Simulation summary

[r2SCAN + spin-orbit coupling] rhombohedral Li4RaP2 in R-3m, rhombohedral: valence-band spin splitting = 0.00 meV, spin-splitting coefficient αVB = 0.00 eV Å, conduction-band spin splitting = 0.00 meV, spin-splitting strength α in the conduction band = 0.00 eV Å
[r²SCAN] Sc2Mn2Ga2C in C2/m: N(E) within ~0.2 eV of EF = 0.490 states/eV per atom